DFT results

Crystal	Symmetry	Method	Result
PtPdGeSi	Pmc21, orthorhombic	r2SCAN meta-GGA	unit cell volume 124.8 Å³; number of atoms in the cell 8
TaVS5	I4mm	PET-OMAD-S (machine-learned potential)	unit cell volume 430.7 Å³; number of formula units Z 2
Li2MnSc2O5	C2/m, monoclinic	r²SCAN+U	unit cell volume (Z = 2) 203.6 Å³
BiPtTiO6	P212121, orthorhombic	r²SCAN+rVV10	unit cell volume (Z = 8) 866.2 Å³
B20 cobalt monogermanide	P213, cubic	PET-OMat-S (machine-learned potential)	unit cell volume 99.94 Å³; number of formula units Z 4; volume per atom 12.49 Å³
Cr4NbGa3	I4/mmm, tetragonal	r2SCAN meta-GGA	unit cell volume 228.7 Å³; number of atoms in the cell 16
Na2ThAs2	P-3m1	DFT (PBEsol)	unit cell volume (5 atoms) 129.3 Å³; volume per atom 25.86 Å³
LiHfPtAl	F-43m	r2SCAN meta-GGA	unit cell volume 257.3 Å³; number of formula units Z 4
Y2CoNi3Ge4	P-4m2, tetragonal	PET-OMat-S (machine-learned potential)	unit cell volume (Z = 1) 159.9 Å³
CuAl3P2Se2	P-4m2, tetragonal	r²SCAN+rVV10	unit cell volume 166.8 Å³; number of formula units Z 1; volume per atom 20.85 Å³
Mg4MnSTe4	I-4, tetragonal	r2SCAN meta-GGA	unit cell volume 615.5 Å³; number of atoms in the cell 20
MoBO3	P63/m, hexagonal	r²SCAN+U	unit cell volume 117.1 Å³; number of atoms in the cell 10
Ga2InB3N6	P3m1, trigonal	PET-MAD-S 1.6 (machine-learned potential)	unit cell volume (12 atoms) 110.7 Å³
lanthanum oxysulfate (La2O2(SO4))	C2/c, monoclinic	r2SCAN meta-GGA	unit cell volume (36 atoms) 495.7 Å³
zirconium tetrachloride (ZrCl4)	P2/c, monoclinic	PET-OMat (a learned potential that was trained on PBE), at its own relaxed structure and not DFT's	unit cell volume 345.4 Å³; number of atoms in the cell 10
MgTaN2	I41/amd, tetragonal	r2SCAN meta-GGA	unit cell volume (16 atoms) 162.6 Å³